DFT results

formula  space group  case  functional  remark  result  experiment
UO2  Fm-3m  -  r2SCAN+D3  -  spin moment of U 1.66 μB  ordered moment = 1.78 μB (fluorite, single crystal, for U, 5 K, neutron diffraction)
SnCoFe4(001)  P4/mmm, tetragonal  -  r²SCAN  -  surface energy 0.69 J/m²  -
Li6Ho(BO3)3  P21/c  N on O's site, site 4e at 0.35 0.69 0.16, in the growth that favours it most  r2SCAN with HSE06 band edges  -  formation energy with Fermi level in mid gap 1.85 eV  -
Pd6Ba2BAs  R-3m, rhombohedral  -  r²SCAN  -  electrons per atom (filled shells, Ba 5p) 6.0; band centre from the Fermi level (filled shells, Ba 5p) -13.44 eV; electrons per atom (filled shells, Pd 4d) 9.4; band centre from the Fermi level (filled shells, Pd 4d) -2.93 eV; electrons per atom (filled shells, B 2p) 2.5; band centre from the Fermi level (filled shells, B 2p) -4.17 eV  -
KLa2FeO6  R-3  -  TPSSh  -  calculated band gap 1.77 eV  -
Pt3CrY2Si4  P-4m2, tetragonal  -  r²SCAN  -  states at the Fermi level per eV per atom of its element (Y 4d) 0.42; states at the Fermi level per eV per atom of its element (Cr 3d) 0.49; states at the Fermi level per eV per atom of its element (Pt 5d) 0.14; states at the Fermi level per eV per atom of its element (Si 3p) 0.19  -
fcc lead (110)/cubic thulium oxide (110)  -  -  r2SCAN+rVV10 with HSE06 band edges  this method failed a lab check: a barrier's change between two metals on one substrate; 4f levels left out  electron barrier 1.84 eV; hole barrier 3.80 eV  -
Sn2Ni2SrO7  I4/mmm, tetragonal  -  r2SCAN+U  -  electron density of states mass 0.31 m_e; effective density of conduction states at 300 K 4.3e+18 per cm³; distance to the next conduction band of its spin 1.56 eV; hole mass 1.9 m_e; hole density of states mass 3.8 m_e; effective density of valence states at 300 K 1.8e+20 per cm³  -
InNiCa  Pnma, orthorhombic  -  r²SCAN  -  electrons per atom (filled shells, Ni 3d) 9.0; band centre from the Fermi level (filled shells, Ni 3d) -1.42 eV; electrons per atom (filled shells, In 5s) 1.5; band centre from the Fermi level (filled shells, In 5s) -5.66 eV; electrons per atom (filled shells, In 5p) 2.8; band centre from the Fermi level (filled shells, In 5p) -2.06 eV  -
lanthanum orthoantimonate  P2_1/c, monoclinic  substitutional N impurity at the O site (NO), 4e (0.26, 0.56, 0.47), under optimal growth conditions for forming this defect  r2SCAN with HSE06 band edges  -  formation energy with Fermi level at valence band top (charge +1) 3.49 eV; formation energy with Fermi level at valence band top (charge 0) 3.72 eV; formation energy with Fermi level at valence band top (charge -1) 5.80 eV  -
Pt3IrBa2Ge4  P-4m2, tetragonal  -  r²SCAN  -  states at the Fermi level per eV per atom of its element (Ba 5d) 0.44; states at the Fermi level per eV per atom of its element (Ir 5d) 0.85; states at the Fermi level per eV per atom of its element (Pt 5d) 0.31; states at the Fermi level per eV per atom of its element (Ge 4s) 0.033; states at the Fermi level per eV per atom of its element (Ge 4p) 0.44  -
NbSr2N3  Cmc2_1, orthorhombic  -  r²SCAN  -  bulk over shear modulus 2.77; longitudinal sound speed 5.36 km/s; transverse sound speed 2.65 km/s; mean sound speed 2.97 km/s; Debye temperature 333 K; minimum lattice thermal conductivity 0.84 W/(m K)  -